According to derived from perturbation theory for the dielectric response (r2SCAN), As1 Cl1 Si1 (Pmn21) has a birefringence in the layer plane of 0.208.

At the derived from perturbation theory for the dielectric response (r2SCAN) level, I1 In1 Te1 (P21/c) shows a birefringence in the layer plane of 0.112.